{"formula": "lead metastannate", "sg": "No. 99", "xc": "LDA", "volume of the conventional unit cell (5 atoms) [Å³]": 66.33}